First-principles data

galena (PbS) by r2SCANh → Debye temp. 234 K [experimental value: Debye temperature 227 K (200 K, calorimetric)]